Calculated properties

With DFT (r2SCAN), we obtain for rhombohedral Fe3RhGe4 [R3] a bulk elastic modulus of 129 GPa.
Calculations on monoclinic MgAu2O4 [C2/c] with DFT (r2SCAN) yield a bulk elastic modulus of 112 GPa.
Calculations on monoclinic Ag4Sn [C2/m] with DFT (PBEsol) yield a bulk elastic modulus of 105 GPa.
Calculations on monoclinic La2Ru2Si [C2/c] with DFT (r2SCAN) yield a bulk elastic modulus of 89 GPa.
With DFT (r2SCAN), we obtain for Rb3LaF6 [P21/c] a bulk elastic modulus of 28 GPa.
With DFT (r2SCAN), we obtain for Zr5In3B [P63/mcm] a bulk elastic modulus of 102 GPa.
Calculations on Cs2RbAlAs2 [Ibam] with r2SCAN+rVV10 yield a bulk elastic modulus of 18 GPa.
With DFT (r2SCAN), we obtain for Ca2Pd3AuSi4 [P-4m2] a bulk elastic modulus of 113 GPa.
With DFT (r2SCAN), we obtain for Zr3SnO8 [P-43m] a bulk elastic modulus of 224 GPa.
With DFT (r2SCAN), we obtain for orthorhombic Ca2Pt2Sn [Immm] a bulk elastic modulus of 87 GPa.
With r2SCAN+U, we obtain for cubic magnesium cobaltite [Fd-3m] a bulk elastic modulus of 215 GPa.
With DFT (r2SCAN), we obtain for orthorhombic Sr3VO6 [Cmc21] a bulk elastic modulus of 63 GPa.
Calculations on monoclinic Zn3Mg3Se5Te [C2/m] with PET-MAD-S 1.6 (machine-learned potential) yield a bulk elastic modulus of 41 GPa.
Calculations on cubic Ba2CuAs [Fm-3m] with SevenNet-0 (machine-learned potential) yield a bulk elastic modulus of 28 GPa.
With r2SCAN+U, we obtain for orthorhombic CaMnGeO4 [Pnma] a bulk elastic modulus of 104 GPa.
With DFT (r2SCAN), we obtain for tetragonal Y5IrPd4 [P4/mmm] a bulk elastic modulus of 103 GPa.
Calculations on triclinic MgMn4O4F6 [P1] with r2SCAN+U yield a bulk elastic modulus of 95 GPa.
With DFT (r2SCAN), we obtain for Y2Pt3Cu [R-3m] a bulk elastic modulus of 158 GPa.
Calculations on monoclinic GaAlBAs3 [Cm] with SevenNet-0 (machine-learned potential) yield a bulk elastic modulus of 74 GPa.
Calculations on Y3Au2Zn2Si4 [Immm] with DFT (r2SCAN) yield a bulk elastic modulus of 105 GPa.
Calculations on monoclinic Au4Zn5Al [C2/m] with DFT (r2SCAN) yield a bulk elastic modulus of 121 GPa.
Calculations on BaAu2Ni [R-3m] with MACE-MPA-0 (machine-learned potential) yield a bulk elastic modulus of 50 GPa.
With DFT (r2SCAN), we obtain for cubic La3Bi5O12 [I-43m] a bulk elastic modulus of 56 GPa.
Calculations on Ca2Pt3Sn [R-3m] with SevenNet-l3i5 (machine-learned potential) yield a bulk elastic modulus of 115 GPa.
With r2SCAN+rVV10, we obtain for triclinic C22H32N2O11 [P1] a bulk elastic modulus of 14 GPa.
With DFT (r2SCAN), we obtain for rhombohedral PaSc2 [R-3m] a bulk elastic modulus of 67 GPa.
With DFT (r2SCAN), we obtain for orthorhombic BaSc2S4 [Cmcm] a bulk elastic modulus of 71 GPa.
Calculations on triclinic Ga3Bi3Te4Se2 [P-1] with MACE-MPA-0 (machine-learned potential) yield a bulk elastic modulus of 28 GPa.
Calculations on tetragonal AgInGeS4 [I-4] with DFT (r2SCAN) yield a bulk elastic modulus of 35 GPa.
Calculations on monoclinic Ca5(BO3)3F [Cm] with DFT (r2SCAN) yield a bulk elastic modulus of 96 GPa.
Calculations on monoclinic Li3MgSi4 [C2] with DFT (r2SCAN) yield a bulk elastic modulus of 57 GPa.
Calculations on tetragonal AuIn3As2Te2 [P-4m2] with DFT (r2SCAN) yield a bulk elastic modulus of 52 GPa.